Computed values

Ba15Ca8Mo8O48 (space group F-43m)
functional: r2SCAN meta-GGA
unit cell volume: 4731 Å³
number of atoms in the cell: 316

Ru (space group Fm-3m)
functional: DFT (PBE)
cell volume V: 55.43 Å³
number of atoms in the cell: 4

PtAg₃ (space group P6₃/mmc, #194)
functional: r2SCAN meta-GGA
unit-cell volume: 133.4 Å³
number of formula units Z: 2
volume per atom: 16.68 Å³

cubic perovskite YAlO₃
functional: DFT (PBEsol)
cell volume: 49.80 Å³
number of atoms in the cell: 5
volume per atom: 9.961 Å³

β-SnSe (space group Cmcm, #63)
functional: r²SCAN+rVV10
volume of the unit cell: 211.6 Å³
number of formula units Z: 4

Ta₄CuC (space group Pm, #6)
functional: r2SCAN meta-GGA
unit cell volume (Z = 13): 1164 Å³

AuSn₂P (space group R-3m, #166)
functional: r2SCAN meta-GGA
volume of the conventional unit cell (hexagonal axes): 265.8 Å³
number of formula units Z: 3

CuSnF₆ (space group P-1, #2)
functional: r²SCAN+U
volume of the unit cell (Z = 1): 105.0 Å³

CsNaBa₂Hg₂Se₂S₂F₂ (space group C2/m, #12)
functional: r²SCAN+rVV10
conventional cell volume: 1226 Å³
number of formula units Z: 4
volume per atom: 25.54 Å³

SiTeS (space group Ima2)
functional: r²SCAN+D4
conventional cell volume (Z = 4): 370.1 Å³
volume per atom: 30.84 Å³

Bi₄Te₃S₃ (space group R3m, #160)
functional: r²SCAN+rVV10
unit-cell volume (hexagonal axes): 909.6 Å³
number of formula units Z: 3

Ba₃SSe₂ (space group P-3m1, #164)
functional: PET-MAD-S 1.6 (machine-learned potential)
cell volume (Z = 1): 212.0 Å³

Zr₂Ir₂Cu (space group C2/c, #15)
functional: HSE06 hybrid DFT
remark: doubtful: it relaxed to a cell whose proportions differ from the given one's by over 8%
conventional cell volume (Z = 4): 346.9 Å³

chalcopyrite CuInSe₂
functional: WC
volume of the unit cell (Z = 4): 396.2 Å³

Pt9AlGa2 (space group P-3m1)
functional: HSE06 hybrid DFT
cell volume V: 177.0 Å³
number of atoms in the cell: 12

La₂PtSe (space group R-3m, #166)
functional: DFT (PBEsol)
conventional cell volume (hexagonal axes): 328.7 Å³
number of atoms in the cell: 12
volume per atom: 27.39 Å³

HfCuSn (space group P6₃/mmc, #194)
functional: PET-OMat-S (machine-learned potential)
unit cell volume (Z = 2): 110.9 Å³

La₂RuTiO₆ (space group P4/mmm, #123)
functional: MACE-MPA-0 (machine-learned potential)
cell volume V (Z = 1): 125.8 Å³
volume per atom: 12.58 Å³

TlSr₃NiO₆ (space group C2/c, #15)
functional: r²SCAN+U
unit cell volume (44 atoms): 611.6 Å³
volume per atom: 13.90 Å³

Bi2MnTe4 (space group R-3m)
functional: PBE+U
unit cell volume (hexagonal axes, Z = 3): 715.7 Å³

Cs₂SnBrI₃ (space group Immm, #71)
functional: DFT-LDA
unit-cell volume: 634.1 Å³
number of atoms in the cell: 14
volume per atom: 45.30 Å³

Ta₄WCr (space group P4/mmm, #123)
functional: HSE06 hybrid DFT
volume of the unit cell (Z = 1): 99.41 Å³

NbSSe (space group P-3m1)
functional: DFT-LDA
unit cell volume: 118.1 Å³
number of formula units Z: 2

CsLiSnSe2 (space group C2/m)
functional: r²SCAN+rVV10
cell volume: 661.4 Å³
number of atoms in the cell: 20